Calculations on Cu₂RhSe₄ (P2/m) with r2SCAN yield an elastic constant (C46) of 13.2 GPa. Calculations on Mg₂Lu Laves phase with r2SCAN yield an energy of formation of -0.06 eV/atom. Calculations on triclinic Mg₂V₂O₇ with r2SCAN yield a mean linear thermal expansion (100 K) of 5.4 ppm/K, a mean linear thermal expansion (200 K) of 10.3 ppm/K, a mean linear thermal expansion (300 K) of 12.4 ppm/K, a mean linear thermal expansion (400 K) of 13.4 ppm/K, a mean linear thermal expansion (500 K) of 13.9 ppm/K and a mean linear thermal expansion (700 K) of 14.4 ppm/K. With r2SCAN, we obtain for Cu2SeF (C2/m) a colour CIELAB (L*) of 55, a colour CIELAB (a*) of 12, a colour CIELAB (b*) of 21 and a colour CIELAB (C*) of 24.